At the the Wannier-Mott model (on r2SCAN's masses and permittivity) level, Cs3Sb2Br9 (caesium antimony bromide) in #164 (remark: by the Wannier-Mott model) shows a calculated exciton binding energy included in the optical gap of 0.19 eV.